Simulation summary

Calculations on BiCu3Se4 (space group P-43m) with r²SCAN yield a volume of the conventional unit cell of 187.3 Å³ and a number of formula units Z of 1.

With r²SCAN, we obtain for PtRh (space group Pmmn) a volume of the conventional unit cell (Z = 2) of 58.04 Å³ and a volume per atom of 14.51 Å³.

With r²SCAN, we obtain for Ti2VIn (space group P4/mmm) a volume of the conventional unit cell (4 atoms) of 69.52 Å³.

With r²SCAN, we obtain for Y6CrGe (space group P21/m) a volume of the conventional unit cell of 462.6 Å³ and a number of formula units Z of 2.

With PBE, we obtain for WC-type NbN (space group P-6m2) a volume of the conventional unit cell of 22.14 Å³ and a number of formula units Z of 1.

With LDA, we obtain for TiTe3 (space group P4/mmm) a volume of the conventional unit cell (Z = 1) of 105.8 Å³.

Calculations on SnZrSe2Te2 (space group P2/m) with r2SCAN+rVV10 yield a volume of the conventional unit cell of 178.4 Å³ and a number of atoms in the cell of 6.

With r²SCAN, we obtain for PdNi2Na2Se4 (space group C2/m) a volume of the conventional unit cell (Z = 2) of 384.8 Å³.

With AM05, we obtain for CuAg4Si (space group P4/mmm) a volume of the conventional unit cell of 104.7 Å³, a number of formula units Z of 1 and a volume per atom of 17.46 Å³.

Calculations on Ce2CuO4 (space group Cmce) with PBEsol yield a volume of the conventional unit cell (Z = 4) of 365.1 Å³ and a volume per atom of 13.04 Å³.

Calculations on GaAgTe2 (space group Amm2) with PBEsol yield a volume of the conventional unit cell (Z = 8) of 969.1 Å³.

Calculations on kagome Sn2Fe3 with r²SCAN yield a volume of the conventional unit cell (hexagonal axes) of 494.4 Å³, a number of atoms in the cell of 30 and a volume per atom of 16.48 Å³.

With r²SCAN, we obtain for Zr2Sc3N5 (space group C2/m) a volume of the conventional unit cell (Z = 2) of 232.4 Å³.

With PBEsol, we obtain for NbOF2 (space group P4/mmm) a volume of the conventional unit cell (4 atoms) of 62.55 Å³.

With r2SCAN+rVV10, we obtain for Sr2BiRhO5 (space group Pnma) a volume of the conventional unit cell of 537.8 Å³ and a number of formula units Z of 4.

With PBE, we obtain for Ga2BaAs2 (space group P2_1/c) a volume of the conventional unit cell (Z = 4) of 537.2 Å³.

With LDA, we obtain for ordered SnS1.75Te0.25 (space group R3m) a volume of the conventional unit cell (hexagonal axes, 36 atoms) of 847.4 Å³ and a volume per atom of 23.54 Å³.

Calculations on Al2HgSe4 (space group C2) with PW91 yield a volume of the conventional unit cell (Z = 2) of 377.3 Å³.

Calculations on hcp Os with SevenNet-0 (machine-learned potential) yield a volume of the conventional unit cell (2 atoms) of 28.73 Å³.

Calculations on ordered Si0.25Ge0.75C (space group Amm2) with PET-OMat-S (machine-learned potential) yield a volume of the conventional unit cell of 197.0 Å³ and a number of atoms in the cell of 16.

Calculations on Zn2SrCl2F4 (space group Cm) with r2SCAN+D4 yield a volume of the conventional unit cell of 306.2 Å³ and a number of formula units Z of 2.

Calculations on CuPt3Ca2 (space group R-3m) with optB88-vdW yield a volume of the conventional unit cell (hexagonal axes, Z = 3) of 333.5 Å³.

Calculations on TiSeHBr (space group R3m) with rev-vdW-DF2 yield a volume of the conventional unit cell (hexagonal axes, 12 atoms) of 200.8 Å³.

With PET-MAD-S 1.6 (machine-learned potential), we obtain for ZnGeAsSb (space group Cc) a volume of the conventional unit cell (Z = 4) of 405.5 Å³.